At the r2SCAN level, Ti10RhSb5 (I422) shows a rhodium electric field gradient (Vzz) of 5.11 ×10²¹ V/m² and a ηQ(Rh) of 0.00.